First-principles data

Formula; Space group; System; Method; Result
orthorhombic In4AlN5; Imm2; -1.2% uniaxial strain along [010]; GFN1-xTB (tight binding); "ΔE vs. the undeformed cell 0.679 meV per atom; uniaxial tensile stress (negative in compression) -1.160 GPa"
rhombohedral BiSbTeSe2; R3m; -; rev-vdW-DF2; "theoretical smallest direct bandgap minus fundamental bandgap of an isolated layer 0.30 eV; isolated-layer ionization energy IE (work function if metallic) 5.60 eV; vacuum level offset ΔE_vac between the two sides of an isolated layer 0.39 eV; theoretical band gap shift of the free-standing single layer relative to the bulk 0.51 eV"
rhombohedral MgBi2Te4; R-3m; -; r2SCAN+D3(BJ); "unit-cell edge length a 4.344 Å; lattice parameter c 41.67 Å; mass density 6.969 g/cm3; mean NN distance 3.012 Å; minimum first-shell coordination distance d_min of Bi 3.038 Å; maximum distance from Bi to its first-shell neighbors 3.277 Å"
monoclinic Ta2O5; C2/m; n-type conduction; r2SCAN+SOC; largest ratio of power factor to scattering time at 300 K with a thermopower of at least 100 μV/K in magnitude 6.9 ×10¹⁰ W/(m K² s)